compound, symmetry, theory, result
rhombohedral Bi₂Te₂S, R3m, r2SCAN+rVV10, "unit-cell volume (hexagonal axes, 15 atoms) 475.7 Å³; volume per atom 31.71 Å³"
rhombohedral Ge₂AlTaO₆, R3̄m, r2SCAN meta-GGA, unit-cell volume (hexagonal axes) 357.2 Å³; number of atoms in the cell 30; volume per atom 11.91 Å³
orthorhombic HgCs₂Se₂, Pbam, HSE06 hybrid DFT, unit-cell volume 428.5 Å³; number of atoms in the cell 10; volume per atom 42.85 Å³
trigonal YGeO₃, P3̄1m, r2SCAN meta-GGA, unit-cell volume (Z = 2) 159.7 Å³
tetragonal CuZn₃Co₄V₄, I4mm, r2SCAN meta-GGA, unit-cell volume (Z = 2) 287.3 Å³
hcp yttrium, P6₃/mmc, r2SCAN meta-GGA, unit-cell volume 66.86 Å³; number of atoms in the cell 2; volume per atom 33.43 Å³
monoclinic Hg₄ZnMgTe₆, Cm, DFT (PBEsol), unit-cell volume (24 atoms) 796.2 Å³
tetragonal PdCoLa₂C, P4/mmm, r2SCAN meta-GGA, unit-cell volume (5 atoms) 102.8 Å³